With r2SCAN+rVV10, we obtain for Zr₂Ru₃Sb₂ [R3m] a net spin moment of 0.0 Bohr magnetons per atom. With VASP (mBJ), we obtain for AlIn3Sb4 a log10(direct Auger coefficient C_n) of -29.28 cm⁶/s, a log₁₀ C_hhe (direct) of -29.19 cm⁶/s and a height of the lowest side valley (X or L) of 0.324 eV.